tetragonal GaAl3As4 (P-4m2) by GW (G0W0@PBE) -> theoretical smallest direct gap 1.891 eV; vs observed: Ga0.25Al0.75As (alloy, F-43m): smallest direct gap = 2.42 eV (300 K, Schottky barrier photoresponse)
monoclinic NaPb2IO6 (P2_1/c) by r2SCAN+rVV10 -> density 7.94 g/cm³, energy above competing phases -49 meV/atom, cohesive energy 3.72 eV/atom
wurtzite gallium mononitride by HSE06 -> theoretical band gap 2.95 eV; vs observed: band gap = 3.5 eV (wurtzite, 300 K)
hexagonal NiO (nickelous oxide) (P6_3/mmc) by r2SCAN+U -> magnetisation 0.00 T, lead of parallel spins over the best other order -102 meV per magnetic atom
antifluorite dilithium selenide (Fm-3m), ε_biax = +2% in the (111) plane, all other strains zero by GW (G0W0@PBE) -> theoretical smallest direct gap 4.851 eV
Sn2SiS6, isolated sheet by PBE -> ionization energy 6.62 eV
cubic Pb4Te3S (Pm-3m) by PET-OMAD-S (machine-learned potential) (remark: doubtful: the cell and its end members may not have kept one structure) -> energy of mixing from PbTe and PbS in the Fm-3m structure 53.38 meV/atom
monoclinic Li2MgGe3 (P2/m) by r2SCAN -> volume 16.8 Å³/atom
monoclinic LiAuIn2Se4 (C2/m) by r2SCAN+rVV10 -> density 6.14 g/cm³, cohesive energy 3.37 eV/atom
cubic TaTi3C4 (Pm-3m) by PBE -> bulk modulus 274 GPa
rhombohedral Li3V2(PO4)3 (R-3) by HSE06 -> band gap by HSE06 3.02 eV
triclinic CsNaAs2O6 (P1) by r2SCAN -> volume 18.8 Å³/atom
tetragonal In2GaAlN4 (P-42m) by WC -> theoretical smallest direct gap 0.758 eV
rhombohedral Ho9Ti6TaO28 (R-3m) by r2SCAN -> density 7.60 g/cm³, energy above competing phases 37 meV/atom
Pb3ZrO8 (R-3) by r2SCAN -> net magnetic moment 0.00 μB/atom
LaZnTl (P63mc) by PBE -> volume 26.6 Å³/atom